Calculated properties

Zr2AuP (space group R-3m) was studied in r2SCAN meta-GGA, where its bare Drude plasma energy equals 3.00 eV, its lowest principal unscreened plasma frequency equals 2.86 eV, its first (lowest) plasmon energy equals 16.19 eV, its total solar absorptance of an opaque surface equals 46 %, its visible light transmittance of a 10 nm film equals 31 % and its hyperbolic spectral bandwidth Δ(ħω) equals 0.00 eV.
Within PET-MAD-S 1.6 (machine-learned potential), Y4CNS2 (space group P2/m) (-0.8% biaxial strain in the (001) plane) is found to have a ΔE vs. the undeformed cell of 1.675 meV/atom and an average in-plane normal stress (+ tensile, − compressive) of -1.843 GPa.
Within HSE06 hybrid DFT, Lu at the Hf position in amorphous HfSiO (atomic ratio Hf:Si:O = 16.7:16.7:66.7) (site-to-site average) (remark: this method missed its lab check; a learned potential made the glass; only 3 of 6 sites gave a value) is found to have a vertical charge transition level above the VBM, charge 0 to -1 of 2.67 eV and an Ec − E_vert(0→-1) of 3.27 eV.
In3Ga4P6As (space group R3m) (-1.5% biaxial strain in the (0001) plane) was studied in r2SCAN meta-GGA, where its lowest zone-center optical phonon frequency (negative if imaginary) equals 35.32 1/cm.
Within r2SCAN meta-GGA, Sr3In2Sn2 (space group C2/m) is found to have an electronic density of states N(EF) with SO coupling of 0.35 per eV per atom.
C13H18BrNO (space group P2_1) was studied in r²SCAN+rVV10, where its calculated bandgap equals 4.07 eV.
InGaAl4P2As4 (space group Cm) (under biaxial strain of +3% in the (100) plane) was studied in r²SCAN+D3(BJ)-ATM, where its mean clamped-ion dielectric constant equals 9.079 and its mean long-wavelength refractive index equals 3.013.
Within r2SCAN meta-GGA, ScTaN2 (space group R3m) is found to have an onset of interband transitions of 0.37 eV, a total solar absorptance of an opaque surface of 54 %, a visible light transmittance of a 10 nm film of 14 %, a hyperbolic spectral bandwidth Δ(ħω) of 0.00 eV and a mean interband ε″ (800–2500 nm) of 2.6.
horváthite-(Y) (NaY(CO3)F2) was studied in r2SCAN meta-GGA, where its electron effective mass along the a axis equals 1.1 m₀, its me* along b equals 4.8 m₀ and its electron mass parallel to the c-axis equals 20 m₀.
Within r²SCAN+rVV10 shifted to the HSE06 gap, KCu2InCl6 (space group R-3) is found to have a n(0) of 1.81, an electronic dielectric constant of 3.28, an index of refraction at 589 nm of 1.87, an optical anisotropy Δn in the long-wavelength limit of 0.148, a birefringence (λ = 589 nm) of 0.194 and a Vd of 14.
Within r2SCAN meta-GGA, NiPt2Sn4 (space group R-3m) is found to have an E_form of -0.41 eV per atom.
BaPdTeO6 (space group P312) was studied in r2SCAN meta-GGA, where its maximum thickness-shear electromechanical coupling coefficient k² equals 2.7 %, its largest thin-film piezoelectric coefficient e31,f equals 0.52 C m⁻² and its energy harvesting figure of merit in the optimum orientation equals 2.7 GPa.
ScNiGa (space group Pnma) was studied in r2SCAN meta-GGA, where its Im ε_inter at ħω = 3 eV equals 11 and its Im ε_inter at ħω = 5 eV equals 9.2.
Within SevenNet-l3i5 (machine-learned potential), K2SnHfTeSe3 (space group Pm) is found to have an E_form of -1.04 eV per atom.
PdAu2Zn3 (space group P4/mmm) was studied in r2SCAN meta-GGA, where its electronic density of states N(EF) with SO coupling equals 0.28 per eV per atom.
Within HSE06 hybrid DFT, the (10-10) surface of hexagonal Na3Bi (space group P63/mmc) (ending in half a plane of Na over Na2Bi, from the bulk band edges) is found to have an E_vac − E_VBM of 2.95 eV.
Ti3CBi (space group Cmcm) was studied in r²SCAN+rVV10, where its net magnetization equals 0.00 μB per atom.
CaYPd6 (space group P4/mmm) was studied in r2SCAN meta-GGA, where its elastic stiffness constant C11 equals 147 GPa, its elastic stiffness constant C12 equals 108 GPa, its elastic stiffness constant C13 equals 106 GPa, its elastic stiffness constant C33 equals 146 GPa, its elastic stiffness constant C44 equals 61.4 GPa and its elastic stiffness constant C66 equals 60.9 GPa.
Within HSE06 hybrid DFT, NdPm2SmN4 (space group P2/m) (remark: 4f levels left out) is found to have a calculated minimum direct band gap of 0.61 eV.
AuInZrS3 (space group Cmcm) was studied in r2SCAN meta-GGA, where its conduction-band density-of-states effective mass equals 0.98 m₀, its effective density of states in the conduction band at room temperature equals 2.4e+19 cm^-3, its spacing of the two lowest CBs equals 0.00 eV, its effective mass of holes equals 0.44 m₀, its m*_DOS,h equals 0.77 m₀ and its NV (300 K) equals 1.7e+19 cm^-3.
Within r2SCAN meta-GGA, ScAu (space group P2_1/m) is found to have a dip position in the reflection spectrum of 430 nm and a reflectivity at the dip of 37 %.
langasite-type La3Zn3Ge2SbO14 was studied in r2SCAN meta-GGA, where its orientationally averaged clamped-ion permittivity equals 3.73.
Within a learned potential, amorphous SiLaOx (Si:La = 63:37) is found to have a mass per unit volume of 3.883 g/cc, a total atom concentration of 67.12 atoms/nm³ and an average cation CN of 5.149.
Within r2SCAN meta-GGA, Sr2YMnS5 (space group Cmc2_1) is found to have a net magnetization of 0.00 μB per atom.
Ba3La2MoO9 (space group P-3m1) was studied in r2SCAN meta-GGA, where its absolute value of the nuclear quadrupole coupling constant of molybdenum equals 0.493 MHz and its highest-frequency Mo NQR line equals 0.148 MHz.
Within r²SCAN+rVV10, the cubic Ca(100)/tetragonal WO3(001) interface is found to have a smallest cross-interface atomic separation of 2.24 angstrom and an interface dipole potential step ΔV of -3.12 eV.
Within r²SCAN+rVV10, Na2AgU2Se6 (space group C2/m) is found to have a net magnetization of 0.00 μB per atom.
CuAgZn6 (space group Pmm2) was studied in r2SCAN meta-GGA, where its lightness in the CIE L*a*b* color space equals 83, its a* value equals -2, its CIELAB b* (+ yellow, − blue) equals -7 and its C* (CIELAB color) equals 7.
Within DFT (PBEsol), Ba2LaHfO6 (space group C2/m) is found to have an E_form of -3.03 eV per atom.
Within r²SCAN+rVV10, amorphous HfSrSiZrOx (Hf:Sr:Si:Zr = 52:19:18:11) (remark: a learned potential made the glass) is found to have a Cahill-Pohl lower limit to the thermal conductivity at room temperature of 0.83 W/(m K), a Cahill-Pohl minimum thermal conductivity at high temperature of 0.91 W/(m K), a longitudinal sound speed cL of 4.60 km s⁻¹ and a transverse sound velocity of 2.38 km s⁻¹.
amorphous Ga–Se–S (5 at.% Ga, 81 at.% Se and 14 at.% S) was studied in r²SCAN with HSE06's shift (remark: a learned potential made the glass), where its index of refraction at 1550 nm equals 2.557.
ScPSe2S2 (space group P-1) was studied in r²SCAN+rVV10, where its energy above the convex hull equals 14 meV/atom, its cohesive energy equals 4.19 eV per atom and its theoretical density equals 3.47 g/cc.